DFT results

According to r2SCAN+rVV10, SrSnSe<sub>2</sub> (space group C2/c, #15) has a total magnetic moment per atom of 0.00 μB per atom.